Computed values

With r2SCAN+rVV10, we obtain for tetracyanoethylene in P2_1/c a K0 of 10 GPa.
With r²SCAN, we obtain for SrPd6As4 in P-6m2 a K0 of 128 GPa.
Calculations on WNiP in P-62m with PBEsol yield a K0 of 279 GPa.
Calculations on Ni4ZnGa3 in P4/mmm with r²SCAN yield a K0 of 175 GPa.
Calculations on LiMnVO4 in Cmcm with r2SCAN+U yield a K0 of 100 GPa.
With r²SCAN, we obtain for ZnGaAl6 in P4/mmm a K0 of 86 GPa.
Calculations on TaCrP in P-62m with r²SCAN yield a K0 of 216 GPa.
With r²SCAN, we obtain for La2YMg6 in P6/mmm a K0 of 36 GPa.
Calculations on Sr4Co3C5 in P-1 with r²SCAN yield a K0 of 69 GPa.
With r2SCAN+rVV10, we obtain for Ba2MnP2 in Ibam a K0 of 45 GPa.
Calculations on TiIn in P4/mmm with r²SCAN yield a K0 of 94 GPa.
Calculations on Sr2AgAuO4 in C2/m with r²SCAN yield a K0 of 93 GPa.